DFT results

1. Al3As2InP2 (No. 160): GGA-PBEsol volume of the conventional unit cell (hexagonal axes) 548.8 Å³, number of atoms in the cell 24, volume per atom 22.87 Å³
2. scandium iron germanide (Sc2FeGe2) (No. 12): r²SCAN unit cell volume (Z = 4) 349.4 Å³, volume per atom 17.47 Å³
3. nickel gold silver germanide (Ni3Au2AgGe2) (No. 38): r²SCAN cell volume 237.6 Å³, number of atoms in the cell 16
4. O9STe2 (No. 65): SevenNet-0 (machine-learned potential) cell volume (24 atoms) 322.8 Å³
5. strontium titanium niobium oxide (Sr4Ti3Nb2O15) (No. 166): r²SCAN unit-cell volume (hexagonal axes) 909.4 Å³, number of formula units Z 3
6. Ag5S2F (Cm): r²SCAN unit-cell volume 285.0 Å³, number of formula units Z 2
7. B2Li2S5 (No. 63): GGA-PBE cell volume V (36 atoms) 739.8 Å³
8. lutetium yttrium oxide (Lu5YO9) (No. 157): r2SCAN0 cell volume 191.0 Å³, number of atoms in the cell 15
9. BeTe (beryllium telluride) (No. 164): r2SCAN+rVV10 unit cell volume 94.80 Å³, number of atoms in the cell 4, volume per atom 23.70 Å³
10. PdPt5 (P-6m2): LDA unit cell volume (6 atoms) 88.54 Å³
11. Al2Ga3HfLa3O14 (No. 150): r²SCAN unit cell volume 303.1 Å³, number of formula units Z 1
12. NaH (sodium hydride) (No. 216): GGA-PBE unit cell volume (8 atoms) 142.3 Å³
13. scandium plutonium iodide (ScPuI6) (No. 12): r2SCAN+rVV10 unit-cell volume (16 atoms) 680.8 Å³
14. Cu3VS3Te (R3m): HSE06 unit cell volume (hexagonal axes) 518.5 Å³, number of formula units Z 3
15. AlBCu2S4 (No. 39): vdW-DF-cx unit cell volume 516.7 Å³, number of formula units Z 4, volume per atom 16.15 Å³
16. Pb4Se2TeS (Cm): GGA-PBEsol conventional cell volume 461.7 Å³, number of atoms in the cell 16, volume per atom 28.86 Å³
17. Eu-Ni-Cu compound EuNiCu (No. 74): r²SCAN unit-cell volume 198.0 Å³, number of atoms in the cell 12
18. scandium nickel silicide (ScNi2Si5) (No. 65): GGA-PBE unit-cell volume (Z = 4) 465.6 Å³
19. Heusler TiRu2Ga (Fm-3m): GGA-PBEsol conventional cell volume (Z = 4) 219.4 Å³
20. BaHOBr (P3m1): r²SCAN unit-cell volume 87.91 Å³, number of formula units Z 1, volume per atom 21.98 Å³
21. samarium nickel antimonide (SmNi2Sb2) (No. 129): SevenNet-l3i5 (machine-learned potential) (remark: not the ground state) unit cell volume (Z = 2) 198.5 Å³
22. lanthanum gallium oxide (LaGa3O6) (No. 7): GGA-PBEsol unit cell volume (Z = 2) 217.3 Å³
23. cesium mercury lead chloride (Cs2HgPbCl6) (No. 225): GGA-PBEsol unit cell volume 1283 Å³, number of atoms in the cell 40
24. W2O5F (P4/mmm): GGA-PBE unit cell volume 114.7 Å³, number of atoms in the cell 8
25. wurtzite indium antimonide (No. 186): r2SCAN+D3(BJ) conventional cell volume 138.6 Å³, number of formula units Z 2
26. WGe2SiO8 (Cmm2): LDA conventional cell volume (24 atoms) 231.2 Å³
27. aluminum molybdenum rhenium nitride (Al4Mo5ReN12) (No. 189): r²SCAN cell volume V 638.2 Å³, number of formula units Z 3
28. FLi2O2Rh (No. 164): GGA-PBEsol unit-cell volume 54.42 Å³, number of formula units Z 1
29. Mo-Co-Cu compound MoCo2Cu (No. 139): MACE-MPA-0 (machine-learned potential) unit cell volume (Z = 2) 95.49 Å³, volume per atom 11.94 Å³
30. CuAl2 (copper dialuminide) (No. 164): GGA-PBE unit cell volume (Z = 1) 44.33 Å³, volume per atom 14.78 Å³
31. S2Se6Te2Ti5 (No. 156): LDA volume of the unit cell 311.0 Å³, number of formula units Z 1
32. Mn-Rh compound Mn3Rh (No. 221): MACE-MPA-0 (machine-learned potential) cell volume V (Z = 1) 51.06 Å³